First-principles data

According to r2SCAN with HSE06's shift, LaNbGaOx glass (La:Nb:Ga = 52:34:14) (remark: a learned potential made the glass) has a calculated Tauc band gap of 4.681 eV and an optical constant n at 633 nm of 2.081.
According to r2SCAN meta-GGA, the (111) surface of ZrRuIrGa in F-43m (ending in half a plane of Ru over Ga) has a workfunction of 4.69 eV.
According to r2SCAN meta-GGA, hexagonal Zr5NiSb3 in P6_3/mcm has a modulus of elasticity in shear of 68.0 GPa, a tensile modulus of 172 GPa, a Poisson's ratio of 0.27, a crystallographic density Dx of 7.86 g/cm³, a hydrostatic bulk modulus of 124 GPa and a universal anisotropy of 0.11.
At the r2SCAN meta-GGA level, Li3AlSb2 in Ibam shows a nearest-neighbour Al–Sb distance of 2.71 angstrom and a nearest-neighbour Li–Sb distance of 2.80 angstrom.
At the r2SCAN meta-GGA level, CuAuSe2S2 in P21/m shows a frequency of the highest polar LO mode of 339 cm⁻¹.
At the r2SCAN meta-GGA level, Ti2RhAl in F-43m shows a volume-normalized absorption cross section of a small nanosphere in water (400–700 nm) of 11 μm²/μm³ and a volume-normalized absorption cross section of a small nanosphere in water (700–1350 nm) of 1.9 μm²/μm³.
At the r2SCAN meta-GGA level, the (100) surface of WMo2Ni3Pd3 in Ama2 (no spin) shows a workfunction of 4.93 eV.
At the perturbation theory (r2SCAN) level, monoclinic Au2SbAsTe2 in Cc (temperature: 600, bands: hse06, carriers: electrons, doping: 19) shows an electronic contribution to the dielectric constant as entered in AMSET of 32.2.
At the HSE06 hybrid DFT level, the F(i)–Bi(Si) pair in diamond cubic Si in Fd-3m shows a μ_spin(q = +2) of 0 μB and a μ_spin(q = 0) of 0 μB.
At the r2SCAN+rVV10 level, monoclinic Ag2AlTe3 in Cc shows an Ag a-axis RMS displacement at 298 K of 0.178 angstrom, a root-mean-square displacement of silver atoms along b at 298 K of 0.169 angstrom, an rms displacement of Ag along c at 298 K of 0.175 angstrom, an Al a-axis RMS displacement at 298 K of 0.142 angstrom, a root-mean-square displacement of aluminum atoms along b at 298 K of 0.140 angstrom and an rms displacement of Al along c at 298 K of 0.141 angstrom.
At the DFT (PBEsol) level, trigonal Pt4Cu3AgAs8 in P-3m1 shows a calculated band gap of 0.00 eV.
According to r2SCAN meta-GGA, orthorhombic Y2Si3 in Imm2 has an Y 4d electron count per atom (filled states) of 2.2, an EF-referenced center of mass of the occupied Y 4d partial DOS of -2.42 eV, a Si 3p electron count per atom (filled states) of 2.9 and an EF-referenced center of mass of the occupied Si 3p partial DOS of -3.13 eV.
At the r2SCAN meta-GGA level, the (0001) facet of rhombohedral MgHf8N8Cl8 in R-3 shows a surface energy per unit area of 0.25 J/m^2.
At the G0W0+BSE level, Ca3Ga2O6 in I4/mmm (+2% uniaxial strain along [100]) shows a lowest direct exciton binding energy of 0.597 eV, an energy of the lowest optically active exciton of 3.315 eV, a strong-absorption onset (α = 10 μm⁻¹) of 3.275 eV, a R(589 nm) of 11.18 % and a real refractive index (589 nm) of 2.005.
According to SOGGA, tetragonal Hf4PtPd in P4/mmm has a formation enthalpy of -0.64 eV atom⁻¹.
At the r2SCAN meta-GGA level, tetragonal Sr4Tl3Pb in I4/mmm shows a Tl-site μ_spin magnitude (incl. SOC) of 0.13 μB.